Sr2AcGaO5 (I4/mcm) / r²SCAN / computed SOC-corrected minimum direct gap 4.01 eV
Ag2GeTeO6 (P-31c, No. 163) / r²SCAN / computed SOC-corrected minimum direct gap 0.57 eV
Rb3TlZn2F8 (P-3m1, No. 164) / r²SCAN / computed SOC-corrected minimum direct gap 4.54 eV
RaSrI4 (R-3m) / r2SCAN+rVV10 / computed SOC-corrected minimum direct gap 3.70 eV
In2Sn2O7 (Fd-3m, No. 227) / r²SCAN / computed SOC-corrected minimum direct gap 1.07 eV
LiCd2IO6 (R-3) / r²SCAN / computed SOC-corrected minimum direct gap 2.26 eV